DFT results

formula	space group	method	calculated energy gap [eV]
NaTlPb2Cl8	P2/m	DFT-HSE06	2.30